DFT results

- Mg2ZrO4 (space group C2/m), p-type carriers: HSE06 + SOC peak relaxation-time-normalized power factor at 300 K 13 ×10¹⁰ W/(m K² s), peak relaxation-time-normalized power factor at 600 K 42 ×10¹⁰ W/(m K² s), peak relaxation-time-normalized power factor at 900 K 61 ×10¹⁰ W/(m K² s)
- Pt2AlIn2 (space group Cm): PET-OMat-S (machine-learned potential) mixing enthalpy with respect to P-3m1 Pt2In3 and P-3m1 Pt2Al3 84.57 meV/atom
- Sc3Ru2PdSn3 (space group P-62m): r2SCAN meta-GGA average Bader volume per Sc atom 11.1 Å^3, average Bader volume per Ru atom 24.3 Å^3, average Bader volume per Pd atom 20.4 Å^3, average Bader volume per Sn atom 22.3 Å^3
- CaTi2Sb2O (space group P4/mmm): r2SCAN meta-GGA logarithmic volume derivative of the magnetic moment 1.68, bulk modulus 65.3 GPa
- Sr2CuO2F2 (space group I4/mmm): r2SCAN meta-GGA u_rms of F along c at 298 K 0.101 Å, u_rms of F perpendicular to c at 298 K 0.092 Å
- CsLuPo2 (space group R-3m): r²SCAN+rVV10 dNN(Lu–Po) 3.13 Å, dNN(Cs–Po) 3.82 Å
- KBSe4 (space group C2/c): r²SCAN+rVV10 K-site Vzz 0.88 ×10²¹ V/m², quadrupole asymmetry parameter for potassium 0.28, size of the K NMR quadrupolar coupling CQ 1.28 MHz, highest ν_NQR(K) 0.647 MHz, B-site Vzz 0.29 ×10²¹ V/m², quadrupole asymmetry parameter for boron 0.23
- ThSi2-type BaGe2: r2SCAN meta-GGA ħω_ph at 50% of cumulative ρ(77 K) 9.2 meV
- CaPo (space group Fm-3m), n-type carriers: r²SCAN + SOC (remark: The undoped crystal's own electrons and holes change the coefficient by 10 μV/K or more up to 10¹⁸ per cm³ at 900 K, and the second set's often at heavier doping and lower temperature too. Those values hang on the gap, and on giving electrons and holes the same relaxation time. r2SCAN usually makes a gap too narrow. HSE06 gives these bands a gap of 1.21 eV) thermoelectric power at 300 K and a carrier density of 1e+18 cm⁻³ -486 μV K⁻¹, thermoelectric power at 300 K and a carrier density of 1e+19 cm⁻³ -291 μV K⁻¹, thermoelectric power at 300 K and a carrier density of 1e+20 cm⁻³ -118 μV K⁻¹, thermoelectric power at 300 K and a carrier density of 1e+21 cm⁻³ -30 μV K⁻¹
- cubic ScS (100)/orthorhombic InS (100): r²SCAN+rVV10 (remark: this method failed a lab check: work of separation) work per unit area to separate the interface into two free surfaces 0.91 J m⁻²
- fcc Co (111)/rhombohedral B (10-11): r²SCAN+rVV10 closest atomic contact across the interface 2.07 Å, interface dipole (ID) 0.291 eV
- Sr3AsP (space group C2/c): r²SCAN+rVV10 E_above_hull 100 meV/atom, cohesive energy per atom 3.70 eV atom⁻¹, calculated density 3.57 g/cm³